rhombohedral BiNaSeTe (space group R3m) (temperature: 300) was studied in Boltzmann equation in r²SCAN, where its average κ_L at room temperature (BTE, r2SCAN) equals 1.01 W m⁻¹ K⁻¹, its lattice contribution to the thermal conductivity along the least conducting axis at room temperature, calculated by solving the BTE with the r²SCAN functional equals 0.61 W m⁻¹ K⁻¹, its lattice thermal conductivity anisotropy ratio κ_max/κ_min at room temperature (BTE, r2SCAN) equals 2.00, its mean relative spectral width of the phonon modes at room temperature from Boltzmann transport theory at the r²SCAN level equals 7.10 % and its off-diagonal share of the lattice thermal conductivity at room temperature from r2SCAN Boltzmann transport equals 18.54 %. Within Boltzmann equation in r²SCAN, orthorhombic tin tungstate (temperature: 300) is found to have an average κ_L at room temperature (BTE, r2SCAN) of 1.91 W m⁻¹ K⁻¹, a lattice contribution to the thermal conductivity along the least conducting axis at room temperature, calculated by solving the BTE with the r²SCAN functional of 1.80 W m⁻¹ K⁻¹, a lattice thermal conductivity anisotropy ratio κ_max/κ_min at room temperature (BTE, r2SCAN) of 1.16, a mean relative spectral width of the phonon modes at room temperature from Boltzmann transport theory at the r²SCAN level of 5.47 % and an off-diagonal share of the lattice thermal conductivity at room temperature from r2SCAN Boltzmann transport of 28.85 %.